Computed values

Calculations on In7AlP8 (F-43m) with r²SCAN+rVV10 yield a vibrational entropy S_vib at T = 50 K of 64 J/(mol K), a vibrational entropy S_vib at T = 100 K of 168 J/(mol K), a vibrational entropy S_vib at T = 200 K of 349 J/(mol K), a vibrational entropy S_vib at T = 298 K of 485 J/(mol K), a vibrational entropy S_vib at T = 600 K of 746 J/(mol K) and a vibrational entropy S_vib at T = 1000 K of 946 J/(mol K). With r²SCAN+U, we obtain for ε-FeO(OH) (Pmn21, no. 31) a vibrational entropy S_vib at T = 50 K of 1.2 J/(mol K), a vibrational entropy S_vib at T = 100 K of 8.4 J/(mol K), a vibrational entropy S_vib at T = 200 K of 30.8 J/(mol K), a vibrational entropy S_vib at T = 298 K of 52.0 J/(mol K), a vibrational entropy S_vib at T = 600 K of 102.0 J/(mol K) and a vibrational entropy S_vib at T = 1000 K of 145.2 J/(mol K). Experiment gives FeO(OH) (goethite, Pnma) a standard entropy of 60.38 J/(mol K) (298.15 K).